Computed values

Crystal; Symmetry; Method; Result
Ba2N6IBr; Pm; hybrid DFT (HSE06); "volume of the conventional unit cell 221.8 Å³; number of formula units Z 1; volume per atom 22.18 Å³"
Ir3Zn2Ge; P-62m; DFT (r2SCAN); "volume of the unit cell 84.66 Å³; number of atoms in the cell 6; volume per atom 14.11 Å³"